zirconium orthogermanate (R3̄m) by rigid-ion Morse (force field) => unit cell volume (hexagonal axes, 18 atoms) 180.9 Å³
CdHg₃Te₄ (Amm2) by Stillinger-Weber (force field) => unit cell volume 540.3 Å³, number of formula units Z 2, volume per atom 33.77 Å³